Computed values

Calculations on Cu2O containing 10^19 K atoms/cm³, grown at 450 °C and anion richness 0.5 (0 = anion-poor, 1 = anion-rich) with VASP (PBEsol) yield a log10 of the holes per cm³ of 19.37 and an acceptor level of 0.145 eV.
With our DFT code (r2SCAN), we obtain for InAs incorporating 47% GaAs and 10^18.7 zinc atoms per cm³, grown at 900 °C with anion share 0.2 under a hydrogen pressure of 10^−1 bar and subsequently heat-treated at 400 °C a log10 of the holes per cm³ of 18.70, an acceptor level of 0.0188 eV, a log10 of the solubility per cm³ of 20.29 and a supersaturation of -0.662 eV.
With VASP (PBEsol with hybrid band edges), we obtain for BP containing 10^19.3 Be atoms/cm³, grown at 1100 °C and anion richness 1 (0 = anion-poor, 1 = anion-rich) a log10 of the holes per cm³ of 19.29, an acceptor level of 0.0792 eV and a supersaturation of 0.552 eV.
With our DFT code (r2SCAN), we obtain for GaAs, doped with 10^20 cm⁻³ Zn, grown at 900 °C with anion share 0.6 a log10 of the holes per cm³ of 20.00, a log10 of the solubility per cm³ of 20.71 and a supersaturation of -0.431 eV.